Simulation summary

LaGa3Al4 intermetallic (P4/mmm) by LDA -> unit cell volume (Z = 1) 154.1 Å³, volume per atom 19.27 Å³